Simulation summary

* Rb$_2$VOF$_4$ [P4mm, #99]: r²SCAN volume of the unit cell (Z = 1) 149.6 Å³, volume per atom 18.70 Å³